Na2Ba(O2)2 (C2/m, monoclinic); r2SCAN+rVV10; heat of formation: -1.60 eV/atom
Ho5In3 (Pbam); r²SCAN; heat of formation: -0.49 eV/atom
H3AsO4 (P1, triclinic), no spin; r2SCAN+rVV10; ρ: 3.22 g/cc; cohesive energy Ec: 3.82 eV/atom
alpha-quartz SiO2 (P3221), -2% uniaxial strain along [0001]; HSE06@PBE; calculated bandgap energy: 7.70 eV [experiment: unstrained SiO2 (quartz, P3121): band gap = 9.0 eV (approximate)]